DFT (r2SCAN) run on ordered Cd₀.₂Zn₀.₈O [I4̄m2, #119] finished: average frequency weighted by the Cd partial VDOS = 122 cm^-1, average frequency weighted by the Zn partial VDOS = 182 cm^-1, average frequency weighted by the O partial VDOS = 437 cm^-1
r²SCAN with HSE06 band edges run on scandium indium oxide (ScInO₃) [R3̄, #148], Sc self-interstitial (Scᵢ), growth conditions giving the lowest defect formation energy (remark: further charges may be stable) finished: E_f(q = +3, E_F = E_VBM) = -5.73 eV, E_f(q = +2, E_F = E_VBM) = -1.86 eV